First-principles data

Fe₃NiP₄ (Cm, no. 8) was studied in MACE-MPA-0 (machine-learned potential), where its volume of the unit cell equals 176.6 Å³ and its number of formula units Z equals 2. Within PBE, AlGaBi₂ (P4/mmm, no. 123) is found to have a volume of the unit cell of 103.4 Å³, a number of formula units Z of 1 and a volume per atom of 25.85 Å³. In₄PTe₃ (Pm-3m, no. 221) was studied in PET-OMAD-S (machine-learned potential), where its volume of the unit cell equals 215.6 Å³ and its number of formula units Z equals 1. Os3Si7 (Im-3m) was studied in r²SCAN, where its volume of the unit cell equals 600.8 Å³ and its number of atoms in the cell equals 40. SrCuMnTe₃ (P2₁/m, no. 11) was studied in PBEsol, where its volume of the unit cell (12 atoms) equals 312.4 Å³. Within r²SCAN, FeCo₂Cu (P4/nmm, no. 129) is found to have a volume of the unit cell (Z = 2) of 90.48 Å³. Within r²SCAN, CdZnPdF6 (P-31c) is found to have a volume of the unit cell of 241.2 Å³, a number of atoms in the cell of 18 and a volume per atom of 13.40 Å³. Within PET-OMAD-S (machine-learned potential), C15 HfW₂ (Fd-3m, no. 227) is found to have a volume of the unit cell of 429.9 Å³, a number of atoms in the cell of 24 and a volume per atom of 17.91 Å³. Within r2SCAN+rVV10, Y₆CuAuAl₄ (I4/mmm, no. 139) is found to have a volume of the unit cell of 549.2 Å³, a number of atoms in the cell of 24 and a volume per atom of 22.88 Å³. TiGeC₂ (P6₃mc, no. 186) was studied in PET-OMat-S (machine-learned potential), where its volume of the unit cell equals 103.0 Å³, its number of formula units Z equals 2 and its volume per atom equals 12.88 Å³. W2GeSi3 (P21/m) was studied in PET-OMAD-S (machine-learned potential), where its volume of the unit cell equals 165.1 Å³ and its number of atoms in the cell equals 12. CrSCl (I4₁md, no. 109) was studied in r2SCAN+rVV10, where its volume of the unit cell (12 atoms) equals 238.8 Å³.